HgZn4Se4Te (space group Imm2) by DFT-PBEsol -> volume 25 Å³/atom
Y3IrAg2 (space group Cmmm) by DFT-r2SCAN -> elastic constant (C44) 37.3 GPa, elastic constant (C55) 35.4 GPa, elastic constant (C66) 30.1 GPa
NiPtP (space group P21/m) by DFT-r2SCAN -> interband ε2 (0.5 eV) 28, interband ε2 (0.75 eV) 25, interband ε2 (1 eV) 28, interband ε2 (1.25 eV) 29, interband ε2 (1.5 eV) 24, interband ε2 (2 eV) 17
NaCrF6 (space group Pnma) by r2SCAN+U shifted to the HSE06 gap -> refractive index at 589 nm (along a) 1.72, refractive index at 589 nm (along b) 1.68, refractive index at 589 nm (along c) 1.79